We ran r²SCAN on La5YBi2Te4 [C2] and found that its volume of the unit cell (24 atoms) is 823.1 Å³. When Sc2S3 [Fddd] is calculated with PBEsol, the volume of the unit cell (Z = 16) is 1642 Å³. When Ru2GeZn [P4/mmm] is calculated with SCAN+rVV10, the volume of the unit cell is 52.92 Å³ and the number of atoms in the cell is 4. When Sc2O3 [P6_3/mmc] is calculated with r²SCAN, the volume of the unit cell (Z = 2) is 123.6 Å³. When SnZrTiSe6 [Cm] is calculated with rev-vdW-DF2, the volume of the unit cell (18 atoms) is 442.6 Å³. We ran r2SCAN+rVV10 on AgBS2 [Ima2] and found that its volume of the unit cell (16 atoms) is 274.4 Å³ and its volume per atom is 17.15 Å³. We ran r2SCAN+rVV10 on NaLiB2N2H10 [P-1] and found that its volume of the unit cell is 264.6 Å³ and its number of atoms in the cell is 32. We ran r2SCAN-L on SbNO [I212121] and found that its volume of the unit cell (12 atoms) is 235.6 Å³. We ran mBEEF on RuCu3 [P-6m2] and found that its volume of the unit cell (4 atoms) is 48.34 Å³. When SrPbSSe [R3m] is calculated with PET-OMAD-S (machine-learned potential), the volume of the unit cell (hexagonal axes, Z = 3) is 333.9 Å³ and the volume per atom is 27.82 Å³. When Ti5Mn4Al [P4/m] is calculated with r²SCAN, the volume of the unit cell is 141.5 Å³ and the number of formula units Z is 1. When hcp Sr [P6_3/mmc] is calculated with r²SCAN, the volume of the unit cell is 114.0 Å³ and the number of atoms in the cell is 2.